First-principles data

| Formula | Symmetry | Theory | Remark | Result |
|---|---|---|---|---|
| monoclinic Tm$_{2}$Ag$_{4}$Zn$_{3}$ | C2/m | r2SCAN | 4f moments left out | net moment 0.00 μB/formula unit |
| orthorhombic AlO(OH) | Cmc2$_{1}$ | r2SCAN+rVV10 | - | total magnetic moment per formula unit 0.00 μB |
| monoclinic Rh$_{2}$InAs | P2$_{1}$/c | r2SCAN+rVV10 | - | net magnetic moment 0.00 μB per formula unit |
| rhombohedral BeNi$_{3}$O$_{4}$ | R3m | HSE06 | - | total spin moment per formula unit 0.00 μB |
| tetragonal Pt6FeCr | P4/mmm | r2SCAN | other calculations of this phase find no net moment | magnetic moment 8.10 μB/formula unit |
| Ni4Ge3As | Pm | PBEsol | - | magnetic moment per formula unit 0.00 μB |
| orthorhombic CrCl$_{2}$ | Pnnm | vdW-DF3-opt2 | in its own antiferromagnetic order | magnetic moment per formula unit 0.00 μB |
| rhombohedral La$_{6}$PaO$_{12}$ | R$\bar{3}$ | r2SCAN | - | total spin moment per formula unit 1.00 μB |
| antifluorite K$_{2}$Te | - | HSE06 | - | magnetic moment per formula unit 0.00 μB |
| orthorhombic MnIBr | Pmn2$_{1}$ | r2SCAN | - | magnetic moment per formula unit 0.00 μB |
| rhombohedral Sc$_{4}$Co$_{2}$Ag | R$\bar{3}$m | r2SCAN | - | total spin moment 0.00 μB/formula unit |
| trigonal MgAl$_{2}$ZrN$_{4}$ | P$\bar{3}$m1 | r2SCAN | - | total magnetic moment per formula unit 0.00 μB |
| Fe3Ge | Pm-3m | r2SCAN | - | total spin moment 7.79 μB per formula unit |
| Co2Ni2CuPd | P3m1 | PBE | another spin order may be lower | net magnetic moment 5.00 μB/formula unit |
| hexagonal ZrTi$_{2}$C | P6$_{3}$/mmc | r2SCAN | - | magnetic moment per formula unit 0.00 μB |
| monoclinic Ba$_{2}$SbVO$_{6}$ | Pm | LDA+U | another spin order may be lower | net magnetic moment 0.75 μB/formula unit |
| P2Te2O9 | Cc | HSE06 | - | net moment 0.00 μB/formula unit |
| monoclinic HgZn$_{2}$Be$_{2}$S$_{5}$ | P2$_{1}$ | r2SCAN+rVV10 | - | total spin moment 0.00 μB/formula unit |
| Fe3CoIr2Si2 | P-4m2 | r2SCAN | - | total magnetic moment 10.97 μB per formula unit |
| trigonal InSn$_{4}$Sb | P3m1 | PBEsol | - | total spin moment 0.00 μB/formula unit |
| monoclinic VReO$_{6}$ | P2$_{1}$ | r2SCAN+rVV10 | - | net moment 0.00 μB/formula unit |
| tetragonal BeGa$_{2}$SiN$_{4}$ | I$\bar{4}$ | r2SCAN | - | magnetic moment per formula unit 0.00 μB |
| HgAl2Te4 | I-4 | r2SCAN | - | total magnetic moment 0.00 μB/formula unit |
| rhombohedral CsLiCd$_{3}$S$_{4}$ | R3m | HSE06 | - | total magnetic moment 0.00 μB per formula unit |
| tetragonal Ba$_{2}$Eu$_{2}$InGa$_{3}$Al$_{4}$ | I4mm | HSE06 | another spin order may be lower | magnetic moment 14.03 μB/formula unit |
| cubic Fe$_{3}$Co$_{3}$Si$_{2}$ | Pn$\bar{3}$m | r2SCAN+rVV10 | - | total spin moment 11.00 μB per formula unit |
| orthorhombic Rb$_{2}$CoSe$_{2}$ | Ibam | r2SCAN+rVV10 | - | total magnetic moment 0.00 μB per formula unit |
| hexagonal Ti$_{2}$Al | P6$_{3}$/mmc | r2SCAN | - | magnetic moment 0.00 μB per formula unit |
| spinel ZnIn$_{2}$O$_{4}$ | - | HSE06 | - | net magnetic moment 0.00 μB/formula unit |
| Hf3V2CN4 | P3m1 | r2SCAN | another spin order may be lower | magnetic moment 2.71 μB per formula unit |
| monoclinic NpPd$_{2}$Sb | P2$_{1}$/c | r2SCAN+rVV10 | - | magnetic moment 4.03 μB/formula unit |
| FeNiCu2 | P4mm | PBEsol+SOC | - | magnetic moment 2.94 μB per formula unit |